DFT results

Within r2SCAN+rVV10, BiSiSe3 (R-3) is found to have a thermal pressure at 300 K (a) of 1.1 MPa/K, a thermal pressure at 300 K (b) of 1.1 MPa/K and a thermal pressure at 300 K (c) of 0.72 MPa/K.